Computed values

| compound | symmetry | case | method | remark | result |
|---|---|---|---|---|---|
| CuAc4O7 | No. 12 | - | DFT (r2SCAN) | - | energy above hull 0.0 meV/atom; cohesive energy 6.31 eV/atom; density 8.94 g/cm³; formation energy with spin-orbit coupling -3.146 eV/atom |
| Ti4CBi2 | I4/mmm | - | DFT (r2SCAN) | - | electrons per atom (filled shells, Ti 3d) 2.9; band centre from the Fermi level (filled shells, Ti 3d) -2.04 eV; electrons per atom (filled shells, C 2p) 3.4; band centre from the Fermi level (filled shells, C 2p) -4.07 eV; electrons per atom (filled shells, Bi 6s) 1.7; band centre from the Fermi level (filled shells, Bi 6s) -11.77 eV |
| MgAg2SiTe4 | No. 121 | Cr_Si | the study of a defect (r2SCAN+rVV10, against HSE06's band edges) | - | defect's formation energy in mid-gap, under the growth that favours it 1.45 eV |
| Rh2Mn2Ca2AsP3 | No. 5 | - | optB86b-vdW | doubtful: it includes the strain energy of another functional's geometry | formation energy -0.84 eV per atom |